Calculated properties

| crystal | symmetry | case | theory | remark | energy in BEEF-vdW above the mixture of its competing phases [meV per atom] |
|---|---|---|---|---|---|
| Bi3TeBr7 | P3m1, trigonal | compare: mixture | BEEF-vdW against the same mixture | relaxed again to a c axis 9% longer than its try's | 12 |
| CsIF | I4/mmm, tetragonal | compare: mixture | BEEF-vdW against the same mixture | relaxed again to a volume 15% larger than its try's | -3 |
| Mg3Pt3Ge2Sb | I-4m2, tetragonal | compare: mixture | BEEF-vdW against the same mixture | - | 34 |
| SrSn4 | Cmcm, orthorhombic | compare: mixture | BEEF-vdW against the same mixture | - | 0.0 |